Calculated properties

Formula & Space group & Case & measured & Method & Remark & E$_f$ [eV atom⁻¹] \\
\hline
BrScSe & Pmmn, orthorhombic & - & - & r2SCAN+rVV10 & - & -2.0 \\
intermetallic Yb$_2$Pd$_2$In & P4/mbm, tetragonal & - & - & r2SCAN & - & -0.8 \\
Cd0.639Pb0.361Se & P63mc & random alloy & - & r2SCAN+rVV10 & The cell didn't keep the structure that is given, since its atoms moved up to 1.8 Å from their sites, so its values are those of a distorted form & -0.6 \\
intermetallic La$_4$Ag$_3$Au & Pm, monoclinic & - & - & r2SCAN & - & -0.4 \\
potassium iron iridium oxide K$_2$FeIrO$_6$ & Fm$\bar{3}$m, cubic & - & - & r2SCAN+U & - & -1.4 \\
intermetallic SrMgPdGa & R3m, rhombohedral & - & - & r2SCAN & - & -0.5 \\
Cd$_3$Se$_2$Te & P3m1, trigonal & - & - & PET-OMAD-S (machine-learned potential) & - & -0.5 \\
thallium magnesium chloride TlMgCl$_3$ & Pnma, orthorhombic & - & - & r2SCAN+rVV10 & - & -1.8 \\
intermetallic IrCu$_{15}$ & P$\bar{6}$m2, hexagonal & - & - & PBEsol & - & 0.0 \\
intermetallic Ni$_4$Ru$_5$Cu & P4/mmm, tetragonal & - & - & MACE-MPA-0 (machine-learned potential) & - & 0.2 \\
MoSi2-type PdZr$_2$ & I4/mmm, tetragonal & - & - & HSE06 & - & -0.6 \\
MgTiRhAl & F-43m & - & - & r2SCAN & - & -0.6 \\
Mn4NiAuN2 & P-6m2 & - & - & r2SCAN & - & -0.4 \\
Ge$_5$Si$_7$ & Pmm2, orthorhombic & - & - & SevenNet-0 (machine-learned potential) & - & 0.0 \\
intermetallic Hf$_2$AgGa$_3$ & Cm, monoclinic & - & - & r2SCAN & - & -0.4 \\
Co$_2$NaO$_6$Te & R3, rhombohedral & - & - & r2SCAN+U & - & -1.4 \\
Cd$_4$HgSeTe$_4$ & I$\bar{4}$, tetragonal & - & - & PET-MAD-S 1.6 (machine-learned potential) & - & -0.5 \\
GaSc2Au & Fm-3m & - & - & PBEsol & - & -0.7 \\
potassium tin sulfide K$_2$Sn$_2$S$_5$ & C2/c, monoclinic & - & - & r2SCAN+D4 & - & -0.9 \\
lithium manganese tin selenide Li$_2$MnSnSe$_4$ & I$\bar{4}$, tetragonal & - & - & r2SCAN & - & -1.0 \\
monoclinic CuF$_2$ & - & - & formation enthalpy -542.7 kJ/mol (298 K) & PET-OMATPES (a learned potential that was trained on r2SCAN), at its own relaxed structure and not DFT's & - & -1.8 \\
MgO$_6$SbV & Cm, monoclinic & - & - & RPA@r2SCAN & - & -2.1 \\
La2ScPd9 & P4/mmm & - & - & r2SCAN & - & -0.8 \\
BaSnWO6 & P312 & - & - & PBEsol & - & -2.3 \\
anti-bixbyite Be$_3$P$_2$ & - & nonmagnetic calculation & - & r2SCAN & - & -0.3 \\
N$_4$OS$_2$Ta$_2$Th$_2$ & I4/mmm, tetragonal & - & - & r2SCAN & - & -2.1 \\
hafnium germanide HfGe & Pnma, orthorhombic & - & - & r2SCAN & - & -0.7 \\
lanthanum osmium antimonide LaOs$_4$Sb$_{12}$ & Im$\bar{3}$, cubic & - & - & r2SCAN & - & -0.3 \\
bismuth scandium chromium oxide BiScCr$_2$O$_6$ & R3, rhombohedral & - & - & r2SCAN+U & - & -2.4 \\
rubidium lutetium oxide RbLuO$_2$ & P6$_3$/mmc, hexagonal & - & - & r2SCAN & - & -3.0 \\
rubidium aluminum indium iodide RbAlIn$_2$I$_6$ & R3, rhombohedral & - & - & PET-MAD-S 1.6 (machine-learned potential) & - & -0.9 \\
C$_{21}$H$_{15}$BrO & Cc, monoclinic & - & - & r2SCAN+rVV10 & - & 0.0 \\